Computed values

Formula	Space group	Functional	Remark	Result
LaRhIn2	Cmcm	r2SCAN+rVV10	-	unit cell volume (16 atoms) 365.8 Å³; volume per atom 22.86 Å³
CuAl3	P4/mmm	EAM (force field)	-	unit-cell volume 62.19 Å³; number of atoms in the cell 4
Ca2LaRuO6	P-1	hybrid DFT (HSE06)	not the ground state	volume of the unit cell 138.0 Å³; number of atoms in the cell 10; volume per atom 13.80 Å³
CdAl4As4S	R3m	hybrid DFT (HSE06)	-	conventional cell volume (hexagonal axes) 700.8 Å³; number of atoms in the cell 30; volume per atom 23.36 Å³
Zn2BeO3	Imm2	r2SCAN+rVV10	-	volume of the unit cell 117.8 Å³; number of atoms in the cell 12; volume per atom 9.820 Å³
K2Li2HfTiN4	I-42m	DFT (PBE)	-	unit cell volume (20 atoms) 330.8 Å³
CdGeO3	R-3c	MACE-MPA-0 (machine-learned potential)	-	volume of the unit cell (hexagonal axes) 322.9 Å³; number of atoms in the cell 30
Al3B5N8	Cm	DFT (PBEsol)	-	conventional cell volume 241.0 Å³; number of formula units Z 2